DFT (r2SCAN) predicts that Tc3Co [Pmmn, no. 59] (remark: the magnetic order is undecided) has a net magnetic moment of 1.41 μB/formula unit.